Computed values

Calculations on HfRuPtZn (F-43m) with DFT (r2SCAN) yield an electron-phonon interaction constant λ_el-ph of 0.05, a Σλ_ν/λ for the three lowest phonon branches (ν = 1–3) of 49 %, a critical temperature for superconductivity of 0.00 K, an anisotropic superconducting transition temperature of 0.00 K, a Sommerfeld constant γ including the electron-phonon factor (1 + λ) of 0.81 mJ/(K² mol of formula units) and a N(E_F) for both spins of 0.08 per eV per atom.
Calculations on Mg3RhAu2In3 (No. 189) with DFT (r2SCAN) yield an electron-phonon interaction constant λ_el-ph of 0.32, a Σλ_ν/λ for the three lowest phonon branches (ν = 1–3) of 38 %, a critical temperature for superconductivity of 0.00 K, an anisotropic superconducting transition temperature of 0.00 K, a Sommerfeld constant γ including the electron-phonon factor (1 + λ) of 7.4 mJ/(K² mol of formula units) and a N(E_F) for both spins of 0.26 per eV per atom.